DFT results

We ran DFT (r2SCAN) on Si in an interstitial position in Zr3C2N (space group P-3m1) and found that its Eb of one added Si atom is -6.23 eV, its excess volume of the cell with one added Si atom over the pristine cell is 15.4 Å3 and its change in total magnetic moment of the cell on adding one Si atom is 0.00 μ_B.